| Crystal | Symmetry | Method | Remark | Result |
|---|---|---|---|---|
| BaSrMg₄In₂Ga₂ | Amm2, No. 38 | HISS | - | cell volume V 542.5 Å³; number of formula units Z 2 |
| TaWNi2B2 | P21/m | r2SCAN meta-GGA | - | unit cell volume 126.1 Å³; number of atoms in the cell 12 |
| YCu2O4 | I41/a | DFT (PBEsol) | - | volume of the conventional unit cell (Z = 4) 300.2 Å³ |
| SnGe₃O₈ | Cmmm, No. 65 | DFT (PBEsol) | - | conventional cell volume (24 atoms) 242.5 Å³ |
| BaAg₂P₂ | I4/mmm, No. 139 | SOGGA | - | unit-cell volume (Z = 2) 199.5 Å³ |
| ZrAuZn₄ | P6/mmm, No. 191 | SevenNet-0 (machine-learned potential) | - | unit cell volume (6 atoms) 98.83 Å³; volume per atom 16.47 Å³ |
| Ba2Mg15Ag2 | R-3m | r2SCAN meta-GGA | - | unit cell volume (hexagonal axes, 57 atoms) 1461 Å³ |
| Sr2IrRh3 | R-3m | DFT (PBEsol) | - | conventional cell volume (hexagonal axes) 335.4 Å³; number of atoms in the cell 18 |
| AuCl | P2₁/m, No. 11 | r2SCAN+D4 | - | unit cell volume (Z = 6) 300.0 Å³; volume per atom 25.00 Å³ |
| Pb₂TiSnO₆ | P4/mmm, No. 123 | DFT-LDA | - | unit-cell volume (10 atoms) 124.8 Å³ |
| SrMnSb₂ | P4/nmm, No. 129 | DFT (PBEsol) | - | volume of the unit cell (Z = 2) 211.2 Å³ |
| LaFe9Ge4 | I4/mcm | r2SCAN meta-GGA | - | conventional cell volume 813.1 Å³; number of formula units Z 4 |
| Ir₃RhP₈ | P1, No. 1 | SevenNet-l3i5 (machine-learned potential) | - | unit cell volume (Z = 1) 185.3 Å³; volume per atom 15.44 Å³ |
| monoclinic Ba₂BiTaO₆ | - | MACE-MPA-0 (machine-learned potential) | - | conventional cell volume (20 atoms) 326.3 Å³; volume per atom 16.32 Å³ |
| Y₂Mn₃CoPb₄ | P4̄m2, No. 115 | PET-OMat-S (machine-learned potential) | not the ground state | unit cell volume (Z = 1) 229.0 Å³; volume per atom 22.90 Å³ |
| Ta₅TiC₆ | C2/m, No. 12 | PET-MAD-S 1.6 (machine-learned potential) | - | unit cell volume 262.7 Å³; number of formula units Z 2 |
| Mn₄O₃F₂ | Pmma, No. 51 | r2SCAN+U | - | unit-cell volume 232.4 Å³; number of formula units Z 2 |
| K2CaTiSe4 | P1 | DFT (PBEsol) | - | cell volume V (24 atoms) 630.1 Å³ |
| Y4N2STeSe | P1 | r2SCAN meta-GGA | - | unit cell volume 208.9 Å³; number of formula units Z 1; volume per atom 23.21 Å³ |
| Co₂Pt₂Ni₅ | C2/m, No. 12 | HSE12 | doubtful: the cell isn't fully relaxed | cell volume V (Z = 2) 233.6 Å³ |
| VPd₂ | Immm, No. 71 | MEAM (force field) | - | volume of the conventional unit cell 86.66 Å³; number of atoms in the cell 6 |
| Hf₂NbSi₂Ge | Cmmm, No. 65 | r2SCAN meta-GGA | - | cell volume V (Z = 2) 206.5 Å³; volume per atom 17.21 Å³ |
| Sr2MgS3 | P-3m1 | DFT-LDA | - | conventional cell volume 135.4 Å³; number of atoms in the cell 6 |
| Ga2AlB3N6 | P-62m | r2SCAN+D3(BJ) | - | volume of the conventional unit cell 149.9 Å³; number of formula units Z 1 |